First-principles data

DFT (r2SCAN) gives ScMg2Au8 (C2/m) a Sc 3d electron count per atom (filled states) of 1.9, a Sc 3d-band center vs. E_F (occupied states) of -2.99 eV, an Au 5d electron count per atom (filled states) of 9.7 and an Au 5d-band center vs. E_F (occupied states) of -4.85 eV. DFT (r2SCAN) predicts that Ir2ZnGa2 (P4/mbm) has an Ir 5d electron count per atom (filled states) of 8.2, an Ir 5d-band center vs. E_F (occupied states) of -2.98 eV, a Zn 3d electron count per atom (filled states) of 10, a Zn 3d-band center vs. E_F (occupied states) of -7.53 eV, a Ga 4s electron count per atom (filled states) of 1.1 and a Ga 4s-band center vs. E_F (occupied states) of -7.71 eV. DFT (r2SCAN) predicts that La2ScPt3Si4 (P-4m2) has a Pt 5d electron count per atom (filled states) of 8.9, a Pt 5d-band center vs. E_F (occupied states) of -4.11 eV, a Si 3p electron count per atom (filled states) of 2.9 and a Si 3p-band center vs. E_F (occupied states) of -3.28 eV. r²SCAN+rVV10 predicts that NaPaI4 (C2/m) has a Pa 6d electron count per atom (filled states) of 2.3, a Pa 5f electron count per atom (filled states) of 2.0, an occupied Pa 5f band center relative to the valence band maximum of -0.65 eV, an I 5p electron count per atom (filled states) of 5.3 and an occupied I 5p band center relative to the valence band maximum of -3.72 eV. DFT (r2SCAN) gives ZnGe2P (Pmm2) a Zn 3d electron count per atom (filled states) of 10, a Zn 3d-band center vs. E_F (occupied states) of -7.09 eV, a Ge 4s electron count per atom (filled states) of 1.4, a Ge 4s-band center vs. E_F (occupied states) of -8.64 eV, a Ge 4p electron count per atom (filled states) of 2.8 and a Ge 4p-band center vs. E_F (occupied states) of -3.33 eV. r²SCAN+rVV10 gives Mg2Sn2As3P (C2) a Sn 5s electron count per atom (filled states) of 1.3, an occupied Sn 5s band center relative to the valence band maximum of -7.84 eV, a Sn 5p electron count per atom (filled states) of 2.2, an As 4s electron count per atom (filled states) of 1.7, an occupied As 4s band center relative to the valence band maximum of -10.30 eV and an As 4p electron count per atom (filled states) of 4.1. DFT (r2SCAN) predicts that Ca2Ir3PdGe4 (P-4m2) has an Ir 5d electron count per atom (filled states) of 8.2, an Ir 5d-band center vs. E_F (occupied states) of -3.07 eV, a Pd 4d electron count per atom (filled states) of 9.3, a Pd 4d-band center vs. E_F (occupied states) of -3.93 eV, a Ge 4s electron count per atom (filled states) of 1.5 and a Ge 4s-band center vs. E_F (occupied states) of -9.43 eV. DFT (r2SCAN) predicts that Ca6Ag5Au (Cmmm) has an Ag 4d electron count per atom (filled states) of 9.9, an Ag 4d-band center vs. E_F (occupied states) of -5.06 eV, an Au 5d electron count per atom (filled states) of 9.8 and an Au 5d-band center vs. E_F (occupied states) of -4.69 eV.